Simulation summary

r2SCAN predicts that a neutral vacancy on the N sublattice in LaZr2N2 (lanthanum zirconium nitride) (space group Immm) (μ_N at the N-rich limit) has a defect formation energy of 4.43 eV.